DFT results

Task: estimate the HSE06 result for MnPt3O8 in R-3m.
Answer: maximum local moment m_max 2.68 Bohr magnetons, volume magnetization μ0M 0.00 T and ferromagnetic stabilization energy relative to the lowest competing magnetic order -9 meV per magnetic atom

Task: estimate the r2SCAN+U result for Mn3V2O8 in Cmce (at 300 K).
Answer: phonon frequency at which cumulative κ_lat reaches 50% of the total 62 cm⁻¹ and phonon frequency at which cumulative κ_lat reaches 90% of the total 150 cm⁻¹

Task: estimate the r2SCAN+rVV10 result for C15H12O7 in #2.
Answer: average Bader volume of C 8.5 Å³, average Bader volume of H 5.5 Å³ and average Bader volume of O 15.9 Å³

Q: What does r²SCAN give for SrPt4P6 (101) in #15 (remark: may be polar)?
A: The surface energy σ is 1.49 J m-2.

Q: What does r2SCAN+rVV10 give for NbO2I in #62?
A: The E_exfol is 17.1 meV/Å^2, the exfoliation energy per atom is 32 meV per atom and the monolayer ionization energy is 5.93 eV.

Q: What does r²SCAN give for Zr3Si in #62?
A: The Zr 4d PDOS at EF (states/eV/Zr atom) is 0.95 and the Si 3p PDOS at EF (states/eV/Si atom) is 0.13.

Q: What does r²SCAN give for RbScCr2O8 in #12?
A: The max. polar LO freq. is 1040 cm⁻¹.

Q: What does HSE06 give for Zn vacancy in ZnTe in F-43m?
A: The (0/1-) thermodynamic transition level above the valence band edge is 0.29 eV, the (0/1-) thermodynamic transition level below the conduction band edge is 1.95 eV, the (1-/2-) thermodynamic transition level above the valence band edge is 0.46 eV and the (1-/2-) thermodynamic transition level below the conduction band edge is 1.78 eV.

Q: What does r²SCAN give for YMgRh in #62?
A: The a-axis plasma energy is 3.8 eV, the plasma frequency along the b axis is 4.2 eV and the ħω_p,c is 3.5 eV.

Q: What does r2SCAN+rVV10 give for Ca2Bi2Se5 in #164?
A: The Bi 6s orbital occupancy per atom is 2.0, the DOS-weighted average of E − E_VBM over occupied Bi 6s states is -10.36 eV, the Bi 6p orbital occupancy per atom is 2.3, the Se 4p orbital occupancy per atom is 4.9 and the DOS-weighted average of E − E_VBM over occupied Se 4p states is -2.27 eV.

Q: What does r2SCAN + SOC give for free holes in Bi4As2S3 in #164 (remark: The undoped crystal's own electrons and holes change the coefficient by 10 μV/K or more up to 10¹⁹ per cm³ at 300 K, up to 10²⁰ at 600 K and up to 10²⁰ at 900 K, and the second set's often at heavier doping and lower temperature too. Those values hang on the gap, and on giving electrons and holes the same relaxation time. r2SCAN usually makes a gap too narrow. HSE06 gives these bands a gap of 0.10 eV)?
A: The maximum PF/τ at 300 K with a Seebeck coefficient of at least 100 μV/K in magnitude is 17 ×10¹⁰ W/(m K² s).

Task: estimate the r2SCAN with HSE06 band edges result for a Sm-on-Sr substitution in SrWO4 (strontium tungstate) in #125 (optimal growth conditions for forming the defect) (remark: further charges may be stable).
Answer: formation energy at the VBM for charge state +1 -3.58 eV and formation energy at the VBM for charge state 0 0.66 eV